DFT results

r2SCAN run on YCoB₄ (#139) finished: resistivity–mean free path product along the worst axis = 45.5 ×10⁻¹⁶ Ω m²
r2SCAN run on ordered Hf₀.₅Zr₁.₅BiAs (#156) finished: resistivity–mean free path product along the worst axis = 57.5 ×10⁻¹⁶ Ω m²
r2SCAN run on Ba₂ZnSi₃ (#69) finished: resistivity–mean free path product along the worst axis = 77.7 ×10⁻¹⁶ Ω m²
r2SCAN run on TaIrB₃ (#63) finished: resistivity–mean free path product along the worst axis = 26.2 ×10⁻¹⁶ Ω m²
r2SCAN run on ErNi₄B (#191) finished: resistivity–mean free path product along the worst axis = 24.1 ×10⁻¹⁶ Ω m²
r2SCAN run on Hf₂Rh₅Ir (#55) finished: resistivity–mean free path product along the worst axis = 10.1 ×10⁻¹⁶ Ω m²
r2SCAN run on Sr2Au3ZnAl4 (P-4m2) finished: resistivity–mean free path product along the worst axis = 26.9 ×10⁻¹⁶ Ω m²
r2SCAN run on NiSi₂P₃ (#44) finished: resistivity–mean free path product along the worst axis = 66.9 ×10⁻¹⁶ Ω m²
r2SCAN run on NiRh3As2 (Ibam) finished: resistivity–mean free path product along the worst axis = 17.7 ×10⁻¹⁶ Ω m²
r2SCAN run on CoRuIr (#44) finished: resistivity–mean free path product along the worst axis = 5.84 ×10⁻¹⁶ Ω m², transport spin polarization = -22 %
r2SCAN run on PdBi (#194) finished: resistivity–mean free path product along the worst axis = 11.9 ×10⁻¹⁶ Ω m²
r2SCAN run on Cr₅Ni₅Rh₂ (#12) finished: resistivity–mean free path product along the worst axis = 25.3 ×10⁻¹⁶ Ω m²
r2SCAN+U run on NiBO3 (R-3c) finished: resistivity–mean free path product along the worst axis = 31.5 ×10⁻¹⁶ Ω m², transport spin polarization = 100 %
r2SCAN run on La₂PtAuGe₄ (#38) finished: resistivity–mean free path product along the worst axis = 34.7 ×10⁻¹⁶ Ω m²
r2SCAN+rVV10 run on Ba₂SrIn₂Bi₄ (#12) finished: resistivity–mean free path product along the worst axis = 496 ×10⁻¹⁶ Ω m²
r2SCAN run on Ba₆CuIn₂N (#12) finished: resistivity–mean free path product along the worst axis = 56.6 ×10⁻¹⁶ Ω m², transport spin polarization = -55 %